First-principles data

Crystal, Symmetry, Theory, Result
TlBr2Cl, Pnna, r²SCAN+rVV10, occupation n_6s per Tl atom 1.1; occupied Tl 6s band center relative to the valence band maximum -5.61 eV; occupation n_6p per Tl atom 1.4; occupation n_4p per Br atom 5.2; occupied Br 4p band center relative to the valence band maximum -1.27 eV; occupation n_3p per Cl atom 5.4
Y5InAl2, I4/mcm, r2SCAN, occupation n_3p per Al atom 2.5; Al 3p-band center vs. EF (occupied states) -1.59 eV
TlUO3F, P21/m, r2SCAN, occupation n_6s per Tl atom 1.9; occupied Tl 6s band center relative to the valence band maximum -2.59 eV; occupation n_6p per Tl atom 0.4; occupied Tl 6p band center relative to the valence band maximum -3.29 eV; occupation n_6d per U atom 1.6; occupied U 6d band center relative to the valence band maximum -3.70 eV
BaCaGa2Al2, P-3m1, r2SCAN, occupation n_5p per Ba atom 6.0; Ba 5p-band center vs. EF (occupied states) -13.68 eV; occupation n_4s per Ga atom 1.2; Ga 4s-band center vs. EF (occupied states) -6.45 eV; occupation n_4p per Ga atom 2.8; Ga 4p-band center vs. EF (occupied states) -1.95 eV
Li6Be3(BO3)4, P-1, r2SCAN, occupation n_2p per B atom 1.1; occupied B 2p band center relative to the valence band maximum -4.33 eV; occupation n_2p per O atom 5.1; occupied O 2p band center relative to the valence band maximum -2.60 eV
Rh2Ir, P-3m1, r2SCAN, occupation n_4d per Rh atom 8.1; Rh 4d-band center vs. EF (occupied states) -3.18 eV; occupation n_5d per Ir atom 7.8; Ir 5d-band center vs. EF (occupied states) -3.87 eV
LaSc2Pd4Zn, R-3m, r2SCAN, occupation n_4d per Pd atom 9.3; Pd 4d-band center vs. EF (occupied states) -3.54 eV; occupation n_3d per Zn atom 10; Zn 3d-band center vs. EF (occupied states) -7.43 eV
Heusler TiMnCo2, Fm-3m, r2SCAN, occupation n_3d per Ti atom 2.9; Ti 3d-band center vs. EF (occupied states) -2.44 eV; occupation n_3d per Mn atom 5.7; Mn 3d-band center vs. EF (occupied states) -2.47 eV; occupation n_3d per Co atom 7.8; Co 3d-band center vs. EF (occupied states) -2.22 eV
Ti11Rh4Pd9, Cmmm, r2SCAN, occupation n_3d per Ti atom 2.8; Ti 3d-band center vs. EF (occupied states) -2.14 eV; occupation n_4d per Rh atom 8.3; Rh 4d-band center vs. EF (occupied states) -3.35 eV; occupation n_4d per Pd atom 9.2; Pd 4d-band center vs. EF (occupied states) -3.69 eV
Mg6PdCd2, P-62m, r2SCAN, occupation n_4d per Pd atom 9.7; Pd 4d-band center vs. EF (occupied states) -3.24 eV; occupation n_4d per Cd atom 10; Cd 4d-band center vs. EF (occupied states) -9.27 eV
CoAuSe2, R-3m, r2SCAN, occupation n_3d per Co atom 7.7; Co 3d-band center vs. EF (occupied states) -2.13 eV; occupation n_5d per Au atom 9.6; Au 5d-band center vs. EF (occupied states) -3.73 eV; occupation n_4p per Se atom 4.5; Se 4p-band center vs. EF (occupied states) -4.16 eV
C4H3CuI2N2, P21/c, r²SCAN+rVV10, occupation n_1s per H atom 0.6; occupied H 1s band center relative to the valence band maximum -7.34 eV; occupation n_5p per I atom 5.2; occupied I 5p band center relative to the valence band maximum -2.57 eV